DFT results

## Al$_{14}$NiPt in No. 65
GGA-PBEsol results
unit cell volume: 487.0 Å³
number of formula units Z: 2

## Fe$_{4}$MnNb$_{2}$Zr in No. 160
r²SCAN results
cell volume (hexagonal axes, 72 atoms): 1050 Å³
volume per atom: 14.59 Å³

## Ag$_{2}$BaS$_{4}$Sn in No. 23
BEEF-vdW results
unit cell volume: 428.8 Å³
number of formula units Z: 2

## SrCd5 in F-43m
HISS results
volume of the conventional unit cell (Z = 4): 614.6 Å³